GdAl23Si6O48 [Pm] by PBE0 (remark: the magnetic order is undecided) => highest magnetic moment on any atom 6.81 μ_B, magnetisation μ$_{0M}$ 0.11 T
Mg$_{5}$HgO$_{6}$ [P-6m2] by SevenNet-0 (machine-learned potential) => C$_{44}$ 58.32 GPa, isotropic Poisson ratio (VRH) 0.361
CrIr3 [Pm-3m], +0.75% biaxial strain in the (110) plane by PET-OMat-S (machine-learned potential) (remark: without LO-TO splitting) => highest Γ-point phonon frequency 176 cm^-1
InGa$_{5}$TeSe$_{5}$ [Cm], two-dimensional crystal, 1-layer by rVV10 => energy of cleavage 0.3 J m-2
NaAlSe$_{2}$ [I4/mcm] by HSE06 => theoretical min. direct gap 3.649 eV
ScNiP [Pnma] by r2SCAN => formation energy per atom -1.3 eV/atom
spinel MnCr2S4 [Fd-3m] by r2SCAN => net magnetization 0.9 μB per atom; vs measured: saturation moment per atom 0.181 μB (spinel, 4.2 K, at 10 kOe)
Pd2Ag5 [C2/m] by r2SCAN+rVV10+SOC => electronic DOS in a window of about ±0.4 eV centered on the Fermi energy 0.266 states/eV per atom